First-principles data

Crystal  Space group  System  Theory  Workfunction [eV]
Sr₃Ag₄In₄ (121)  Immm  In termination above Ag  r2SCAN  3.38
Ca₅Zn₄ (010)  C2/m  Ca₅Zn₄ termination above Ca₅Zn₄  r2SCAN  3.03
ScZrAu2Ga2  P-6m2  (10-11) surface, ending in half a plane of Au over Zr  r2SCAN  3.99
Ag₃SeF₂ (011)  Immm  F termination above Ag  r2SCAN  6.08
V6GaSi  Pm-3  (100) surface, ending in V2Ga over V  r2SCAN  4.59
CaRh₃Ge₇ (10-10)  R-3c  -  r²SCAN+rVV10  4.41
GdTl  P4/mmm  (100) surface, ending in half a plane of Gd over Tl  r2SCAN  3.17
ZrMoN (001)  P4/nmm  -  PBEsol  2.89
ZrNiGe2  Pbam  (010) surface, no spin  r2SCAN  4.24
La₃TiBi₅ (0001)  P6₃/mcm  TiBi (out of TiBi₂) termination above La₃Bi₃  r²SCAN+rVV10  3.61
Pt₄AlSi₃ (100)  Pm  half a plane of Si termination above Si and 2 Pt  r2SCAN  4.96
Heusler Ni₂NbGa (211)  Fm-3m  non-spin-polarized  r2SCAN  4.37
NaTl-type NaIn (111)  -  Na termination above In  r2SCAN  2.57
D03 LaMg₃ (100)  -  LaMg termination above 2 Mg  r2SCAN  3.10
C14 Laves phase NbFe₂ (10-11)  P6₃/mmc  half a plane of Nb termination above Nb and Fe  r2SCAN  4.01
LaCuGe₂ (001)  Cmcm  LaCuGe₂ termination above LaCuGe₂  r2SCAN  3.75
LaNiO₃ (0001)  R-3c  LaO₃ termination above Ni  r2SCAN  4.94
CoP  Pnma  (011) surface, ending in P over Co  r2SCAN  5.23
Ta₂B (332)  I4/mcm  -  r2SCAN  4.38
U₂PtC₂ (101)  I4/mmm  U termination above C  r2SCAN  2.28
PrNi₂P₂ (103)  I4/mmm  non-spin-polarized  r2SCAN  3.69
Zr₂Fe₂Ni₅ (001)  C2/m  -  r2SCAN  4.62
U₄Al₇Si₅ (112)  I4/mmm  U₄Al₇Si₅ termination above U₄Al₇Si₅  r2SCAN  3.83
TiBeSi (10-11)  P6₃/mmc  -  r2SCAN  3.89